According to r2SCAN+rVV10, ordered Sn0.5Ge0.5O (space group P4/nmm, No. 129) has a unit cell volume (8 atoms) of 123.4 Å³.